Calculated properties

According to r2SCAN, Bi2OSe2 (Ibam) has an abs(CQ) for O of 1.55 MHz, a highest ν_NQR(O) of 0.463 MHz, a Vzz at the Se nucleus of 18.4 ×10²¹ V/m² and an EFG asymmetry parameter η at the Se site of 0.57.
At the r2SCAN level, RuInSr2O6 (C2/m) shows an abs(CQ) for In of 21.6 MHz, a highest ν_NQR(In) of 3.47 MHz, a Vzz at the Ru nucleus of 0.49 ×10²¹ V/m², an EFG asymmetry parameter η at the Ru site of 0.74, an abs(CQ) for Ru of 5.41 MHz and a highest ν_NQR(Ru) of 1.50 MHz.
According to r2SCAN+rVV10, ScH2Cl3 (P6_3/mmc) has an abs(CQ) for H of 0.225 MHz, a highest ν_NQR(H) of 0.169 MHz, a Vzz at the Cl nucleus of -6.98 ×10²¹ V/m², an EFG asymmetry parameter η at the Cl site of 0.11, an abs(CQ) for Cl of 13.8 MHz and a highest ν_NQR(Cl) of 6.91 MHz.
At the r2SCAN level, Pd2ZrHf (Amm2) shows an abs(CQ) for Zr of 9.66 MHz and a highest ν_NQR(Zr) of 2.78 MHz.
According to r2SCAN+rVV10, InEuI3 (Cmcm) has an abs(CQ) for In of 57.1 MHz and a highest ν_NQR(In) of 9.47 MHz.
According to r2SCAN, In8CuSr2 (P4/mmm) has an abs(CQ) for Cu of 3.61 MHz and a highest ν_NQR(Cu) of 1.80 MHz.
At the r2SCAN+U level, IrPuSrO6 (P-31c) shows an abs(CQ) for O of 4.89 MHz and a highest ν_NQR(O) of 1.30 MHz.
According to r2SCAN, CuCoNa2H6 (P-3m1) has an abs(CQ) for Co of 20.1 MHz, a highest ν_NQR(Co) of 4.30 MHz, a Vzz at the Cu nucleus of -10.5 ×10²¹ V/m², an EFG asymmetry parameter η at the Cu site of 0.00, an abs(CQ) for Cu of 55.9 MHz and a highest ν_NQR(Cu) of 27.9 MHz.
According to r2SCAN+rVV10, MnGdKS3 (Cmcm) has an abs(CQ) for Gd of 306 MHz, a highest ν_NQR(Gd) of 158 MHz, a Vzz at the Mn nucleus of -3.67 ×10²¹ V/m², an EFG asymmetry parameter η at the Mn site of 0.19, an abs(CQ) for Mn of 29.3 MHz and a highest ν_NQR(Mn) of 8.72 MHz.
According to r2SCAN+rVV10, GdRbTeS (R3m) has an abs(CQ) for Gd of 128 MHz, a highest ν_NQR(Gd) of 63.8 MHz, a Vzz at the Te nucleus of 2.98 ×10²¹ V/m², an EFG asymmetry parameter η at the Te site of 0.01, a Vzz at the S nucleus of -0.69 ×10²¹ V/m² and an EFG asymmetry parameter η at the S site of 0.02.
According to r2SCAN, Sc12Co6Bi (Im-3) has an abs(CQ) for Co of 66.4 MHz, a highest ν_NQR(Co) of 14.0 MHz and a Vzz at the Bi nucleus of 0.00 ×10²¹ V/m².
According to r2SCAN, LiAmCl4 (I41/a) has an abs(CQ) for Cl of 12.0 MHz and a highest ν_NQR(Cl) of 6.15 MHz.
According to r2SCAN, Ga2ZnCu6 (C2/m) has an abs(CQ) for Ga of 0.936 MHz and a highest ν_NQR(Ga) of 0.468 MHz.
According to r2SCAN, Al2Eu2SrGe4 (C2/m) has an abs(CQ) for Eu of 122 MHz, a highest ν_NQR(Eu) of 34.6 MHz, a Vzz at the Al nucleus of 1.57 ×10²¹ V/m², an EFG asymmetry parameter η at the Al site of 0.60, an abs(CQ) for Al of 5.56 MHz and a highest ν_NQR(Al) of 1.57 MHz.
At the r2SCAN level, HfVGa (Imma) shows an abs(CQ) for V of 2.93 MHz, a highest ν_NQR(V) of 0.622 MHz, a Vzz at the Ga nucleus of 9.58 ×10²¹ V/m², an EFG asymmetry parameter η at the Ga site of 0.39, an abs(CQ) for Ga of 39.6 MHz and a highest ν_NQR(Ga) of 20.3 MHz.
At the r2SCAN level, Ru2HfSc (P4/mmm) shows an abs(CQ) for Hf of 185 MHz, a highest ν_NQR(Hf) of 39.6 MHz, a Vzz at the Ru nucleus of -0.11 ×10²¹ V/m², an EFG asymmetry parameter η at the Ru site of 0.00, an abs(CQ) for Ru of 1.18 MHz and a highest ν_NQR(Ru) of 0.355 MHz.